I4/mcm CoSn2(101) on R-3c InF3(10-14)
functional: r2SCAN+rVV10
remark: this method failed a lab check: work of separation
work of separation: 0.960 J/m²

non-crystalline Hf₁₆.₆₇Si₁₆.₆₇O₆₆.₆₇, Ga-on-Si substitution
functional: HSE
remark: this method failed its lab check; a learned potential made the glass; the carrier often lies away from the defect
standard deviation over sites of the transition level above valence band (-1/-2): 0.48 eV
standard deviation over sites of the transition level above valence band (-2/-3): 0.51 eV

Zr₂V₂CN₃ [Cmmm]
functional: r2SCAN+rVV10
energy of formation: -1.35 eV/atom

BaCaAu₂As₂ [P3̄m1]
functional: r²SCAN
volume: 24.8 Å³/atom

film of a-Hf₀.₇Zn₀.₃O₁.₇ on 4H-SiC
functional: r²SCAN
remark: a learned potential made the glass
insulator density: 8.303 g/cm³
insulator's optical permittivity: 4.085

Hf₂Zn [I4/mcm]
functional: r²SCAN
field gradient Vzz (Hf): 12.4 ×10²¹ V/m²
field gradient's asymmetry (Hf): 0.56
quadrupole coupling size (Hf): 1008 MHz
highest NQR line (Hf): 209 MHz
field gradient Vzz (Zn): 5.59 ×10²¹ V/m²
field gradient's asymmetry (Zn): 0.00

In2GeTe [I-42d]
functional: HSE06+SOC
undoped Seebeck coefficient (300 K): -506 μV/K
undoped Seebeck coefficient (600 K): -254 μV/K
undoped Seebeck coefficient (900 K): -169 μV/K

Cs₃BaMn₂Br₉ [P3̄m1]
functional: r2SCAN+U+rVV10
hole mass (in the ab plane): 4.8 m_e
hole mass (along c): 17 m_e

CuGaSiSe₄ [I4̄]
functional: r²SCAN
volume: 23.3 Å³/atom

cubic InTe(100)/tetragonal Ni₃P(100)
functional: r2SCAN+rVV10
work of separation: 1.76 J/m²
shortest distance across: 2.52 Å
contact potential: -0.38 eV

V₄O₅(PO₄)₂ [P1]
functional: r2SCAN+U
energy above hull: 0.0 meV/atom
density: 3.91 g/cm³

Cu₂HgSiTeS₃ [Cm], n-type conduction
functional: HSE06+SOC
highest power factor over relaxation time (with a coefficient of at least 100 microvolt per K, 300 K): 3.4 ×10¹⁰ W/(m K² s)
highest power factor over relaxation time (with a coefficient of at least 100 microvolt per K, 900 K): 22 ×10¹⁰ W/(m K² s)

ZnGa₂SiAs₄ [I4̄2m], temp. 300 K
functional: r²SCAN
median free path (heat carriers): 260 nm
median speed (heat carriers): 2.7 km/s
median lifetime (heat carriers): 85 ps

BaTe2 [I4/mcm], (112) surface, ending in half a plane of Ba2Te2 over Te
functional: r2SCAN+rVV10
tensile surface stress averaged over directions: 0.8 N/m

orthorhombic caesium sulphate
functional: r2SCAN+rVV10
highest phonon at Γ with LO-TO splitting: 1153 cm⁻¹

Li2ZnCdIn2Se6 [P1]
functional: PET-OMAD-S (machine-learned potential)
bulk modulus: 38 GPa